DFT results

monoclinic strontium cadmium tin sulfide Sr<sub>2</sub>CdSnS<sub>4</sub> [Pm]
functional: r²SCAN
magnetic moment: 0.00 μB per formula unit

monoclinic copper titanium sulfide CuTiS<sub>2</sub> [Pm]
functional: r2SCAN+rVV10
magnetic moment: 1.0 μB per formula unit